{"compound": "CuZn6Ga", "space_group": "P4/mmm", "method": "r2SCAN meta-GGA", "cell volume V [Å³]": 113.1, "number of atoms in the cell": 8}
{"compound": "BaAuC8", "space_group": "Pmmm", "method": "r2SCAN+rVV10", "cell volume V (10 atoms) [Å³]": 127.1, "volume per atom [Å³]": 12.71}
{"compound": "Pb3GeSi4C4Sn4", "space_group": "C2, no. 5", "method": "SevenNet-0 (machine-learned potential)", "remark": "doubtful: it relaxed to a cell whose proportions differ from the given one's by over 8%", "cell volume V [Å³]": 664.4, "number of atoms in the cell": 32, "volume per atom [Å³]": 20.76}
{"compound": "Rh3Pt", "space_group": "I4/mmm, no. 139", "method": "DFT (PBEsol)", "cell volume V [Å³]": 110.9, "number of atoms in the cell": 8}